{"formula": "HfZr2CoNi2Al3", "sg": "Amm2, #38", "xc": "BLYP", "volume of the conventional unit cell [Å³]": 295.5, "number of formula units Z": 2}
{"formula": "LuGaO3", "sg": "R32, #155", "xc": "r2SCAN+D3(BJ)-ATM", "cell volume V (hexagonal axes, 30 atoms) [Å³]": 346.2}
{"formula": "La2InAsN2", "sg": "P6_3mc, #186", "xc": "HSE06", "cell volume V [Å³]": 269.6, "number of atoms in the cell": 12, "volume per atom [Å³]": 22.47}
{"formula": "CoRuCu16", "sg": "C2/m", "xc": "PBEsol", "unit cell volume [Å³]": 411.6, "number of atoms in the cell": 36}
{"formula": "InB3N3As", "sg": "Pmm2, #25", "xc": "MACE-MPA-0+D3(BJ) (machine-learned potential)", "cell volume [Å³]": 155.2, "number of formula units Z": 1}
{"formula": "Nd2MnO4", "sg": "I4/mmm", "xc": "PBE", "cell volume V [Å³]": 193.2, "number of formula units Z": 2, "volume per atom [Å³]": 13.80}
{"formula": "VO (vanadium monoxide)", "sg": "Pm-3m, #221", "xc": "MACE-MPA-0 (machine-learned potential)", "conventional cell volume (6 atoms) [Å³]": 72.55}
{"formula": "Ga2ReN3", "sg": "P6_3/mmc, #194", "xc": "r2SCAN", "conventional cell volume [Å³]": 149.4, "number of formula units Z": 2}
{"formula": "Fe6Ga2Al", "sg": "C2/m, #12", "xc": "PBEsol", "cell volume (18 atoms) [Å³]": 215.3}
{"formula": "Ba2As2Se5", "sg": "Ima2, #46", "xc": "r2SCAN+rVV10", "cell volume V [Å³]": 1107, "number of formula units Z": 4}
{"formula": "Pd2CoNiTi2Si2", "sg": "Pm, #6", "xc": "PBEsol", "unit cell volume (Z = 1) [Å³]": 106.2}
{"formula": "8H-zinc sulfide", "xc": "MACE-MPA-0 (machine-learned potential)", "unit cell volume (Z = 8) [Å³]": 323.5}
{"formula": "Pt2Pd7", "sg": "P-62m, #189", "xc": "r2SCAN", "cell volume V (9 atoms) [Å³]": 136.6}
{"formula": "KBa2SnS4Cl", "sg": "I4/mcm, #140", "xc": "r2SCAN+rVV10", "conventional cell volume (Z = 4) [Å³]": 1039}
{"formula": "Lu14AgBi16InO48", "sg": "P1, #1", "xc": "r2SCANh", "unit-cell volume (Z = 1) [Å³]": 1226}
{"formula": "ScTiNb", "sg": "P4/nmm, #129", "xc": "r2SCAN", "volume of the conventional unit cell (Z = 2) [Å³]": 121.9}
{"formula": "CaNi2P2", "sg": "I4/mmm, #139", "xc": "r2SCAN", "unit-cell volume (10 atoms) [Å³]": 140.8}
{"formula": "NbCo2Fe", "sg": "P4/mmm, #123", "xc": "PBEsol", "remark": "not the ground state", "unit cell volume [Å³]": 49.21, "number of formula units Z": 1}
{"formula": "schreibersite (triiron phosphide)", "xc": "vdW-DF2", "unit cell volume [Å³]": 386.2, "number of atoms in the cell": 32}
{"formula": "TlAgMnSnI6", "sg": "R3, #146", "xc": "PBEsol", "conventional cell volume (hexagonal axes) [Å³]": 1072, "number of formula units Z": 3}
{"formula": "Ni14RhCu", "sg": "Amm2, #38", "xc": "r2SCAN", "cell volume [Å³]": 347.5, "number of atoms in the cell": 32, "volume per atom [Å³]": 10.86}
{"formula": "SnGeS2", "sg": "R-3m, #166", "xc": "PBE+D2", "unit-cell volume (hexagonal axes) [Å³]": 256.7, "number of formula units Z": 3}
{"formula": "vacancy-ordered double perovskite Cs2HfBr6", "sg": "Fm-3m", "xc": "r2SCAN", "cell volume V [Å³]": 1321, "number of formula units Z": 4, "volume per atom [Å³]": 36.69}
{"formula": "HfTiN2S", "sg": "I4mm, #107", "xc": "PBEsol", "unit cell volume [Å³]": 180.6, "number of formula units Z": 2}
{"formula": "Sr2Ca2Sn3GeN4", "sg": "Pm", "xc": "HISS", "volume of the conventional unit cell [Å³]": 226.4, "number of formula units Z": 1}
{"formula": "Hg2STe", "sg": "Pmmn, #59", "xc": "PBEsol", "unit-cell volume [Å³]": 189.9, "number of formula units Z": 2}
{"formula": "Li2Ba3P2", "sg": "R-3m", "xc": "r2SCAN", "unit cell volume (hexagonal axes, Z = 3) [Å³]": 675.6}
{"formula": "BeZnSn2As4", "sg": "I-4, #82", "xc": "r2SCAN", "volume of the conventional unit cell (16 atoms) [Å³]": 379.4, "volume per atom [Å³]": 23.71}
{"formula": "Sr2CaWO6", "sg": "Pmmn, #59", "xc": "r2SCAN", "unit-cell volume [Å³]": 285.0, "number of atoms in the cell": 20}
{"formula": "Ga2AlBP4", "sg": "R3m, #160", "xc": "PET-OMat-S (machine-learned potential)", "cell volume V (hexagonal axes, 24 atoms) [Å³]": 443.9}
{"formula": "kotulskite (palladium monotelluride)", "sg": "P6_3/mmc, #194", "xc": "PET-OMat-S (machine-learned potential)", "cell volume V [Å³]": 88.17, "number of atoms in the cell": 4}
{"formula": "TeO2 (tellurium dioxide)", "sg": "I4_1/a, #88", "xc": "r2SCAN+rVV10", "unit cell volume [Å³]": 960.0, "number of formula units Z": 16, "volume per atom [Å³]": 20.00}